Calculated properties

According to HSE06, Sn on the Sb site (Sn(Sb)) in InGa3N2Sb2 (C2, #5) (12.5% Sn) has a density of states within about 0.4 eV of the Fermi level of 0.118 states/eV per atom.
At the r2SCAN level, Zr2MnSi2 (C2/m) shows a log moment slope with log volume of 1.49 and a hydrostatic bulk modulus of 133 GPa.
According to r2SCAN, LaPd2In2 (I4/mmm) has an absorption of a small sphere in water (400 to 700 nm) of 26 μm²/μm³ and an absorption of a small sphere in water (700 to 1350 nm) of 5.3 μm²/μm³.
According to r2SCAN, YCr4Al8(110) (I4/mmm, #139) (top layer 2 Al, then 2 Al and YCr2) has a work function of 4.5 eV.
According to r2SCAN, the (101) surface of NiRuAl2 (P4/mmm) (no spin) has a work function of 4.5 eV.
At the r²SCAN+rVV10 level, PbTcO4Br (C2/m) shows a mean Bader charge (Pb) of 1.45 e, a mean Bader charge (Tc) of 2.61 e, a mean Bader charge (O) of -0.87 e and a mean Bader charge (Br) of -0.57 e.
According to r²SCAN+rVV10, Fm-3m Ir(100) on Fm-3m Ag(100) has a work of separation of 3.15 J/m², a shortest distance across of 2.63 Å and a contact potential of 1.38 eV.
At the r2SCAN level, BaNbVO6 (P3, #143) shows an elastic constant (C11) of 189 GPa, an elastic constant (C12) of 91.4 GPa, an elastic constant (C13) of 48.5 GPa, an elastic constant (C33) of 97.3 GPa, an elastic constant (C44) of 32.8 GPa and an elastic constant (C14) of -5.8 GPa.
According to PBEsol, B2NP (Pmn2_1, #31) (-2.25% uniaxial strain along [010]) has a lowest optical phonon at the zone centre (negative if imaginary) of 205.6 cm⁻¹, a mean lattice thermal conductivity at 300 K of 80.95 W/(m K) and a mean lattice thermal conductivity at 300 K with a single isotope of each element of 85.68 W/(m K).
At the B3PW91 level, As2SnSe5 (P1) shows a calculated band gap of 2.0 eV.
According to r2SCAN, ScVO2(SeO3)2 (P2_1/c, #14) has a nearest neighbours (V–O) of 1.64 Å, a nearest neighbours (Se–O) of 1.67 Å and a nearest neighbours (Sc–O) of 2.00 Å.
According to vdW-DF3-opt2, Cs2LiRhCl6 (P-3m1, #164) has a formation energy of -1.7 eV/atom.
At the PBEsol level, Al6Sb5As (Cm, #8) shows a volume of 28 Å³/atom.
According to r2SCAN, Ca2Pd5Cu2In (P4/mbm, #127) has a nearest neighbours (Pd–Cu) of 2.53 Å, a nearest neighbours (Ca–Cu) of 2.72 Å and a nearest neighbours (Pd–In) of 2.82 Å.
According to r²SCAN+rVV10, NiCoS4 (P2/m, #10) has a permittivity at 633 nm (ε1) of 2.6 and a permittivity at 633 nm (ε2) of 21.
At the HSE06 level, KC6HO4Cl2·2H2O(10-1) (P2_1/c, #14) (top layer H, then O (out of CO), H (out of CHO2), KHO (out of KHOCl), Cl (out of KHOCl), H, CO, CHO2, CH2OCl, C, C2O, C2O, C, CH2OCl, CO2 (out of CHO2), C (out of CO) and KHOCl, from the bulk band edges) shows a surface ionization energy of 6.3 eV.
At the G0W0 from r²SCAN (with r²SCAN's spin-orbit coupling added) level, NaNbN2 (P2/c, #13) shows a calculated least direct gap by G0W0 with spin-orbit coupling of 2.68 eV and a calculated excess of the least direct gap over the band gap by G0W0 with spin-orbit coupling of 0.40 eV.
At the r2SCAN level, Ti3RuCu2 (P4/mmm) shows a nearest neighbours (Ti–Cu) of 2.61 Å and a nearest neighbours (Ti–Ru) of 2.65 Å.
At the r2SCAN level, V5Mo2 (I4/mmm, #139) (at 2.5 GPa) shows a change in volume of -1.130 %.
According to HSE06 with spin–orbit coupling, the HgMgS (Hg fraction 0.625)–ZnSe heterointerface (substrate: GaAs(001)) has an electron barrier from the first layer into the second of 1.090 eV, a hole barrier from the first layer into the second of -0.305 eV, a calculated first layer's gap of 1.533 eV and a calculated second layer's gap of 2.318 eV.
According to r²SCAN+rVV10, amorphous Nb78Si15Ti7 oxide (remark: a learned potential made the glass; the cells have voids) has an electronic dielectric constant of 3.99 and a static dielectric constant of 20.0.
At the r²SCAN+rVV10 with HSE06 band edges level, a cubic Lu2O3 (100)/monoclinic TiS3 (001) stack shows a valence offset (film less substrate) of -0.81 eV and a conduction offset (film less substrate) of 3.82 eV.
According to r²SCAN+rVV10, orthorhombic BaSiO3 (001) on hexagonal InN (10-10) has a work of separation of 1.41 J/m², a shortest distance across of 2.16 Å and an interface dipole of -1.47 eV.
According to r²SCAN+rVV10, cubic FeCo (110) on orthorhombic Sb2Se3 (100) (remark: this method failed a lab check: work of separation) has a work of separation of 1.53 J/m².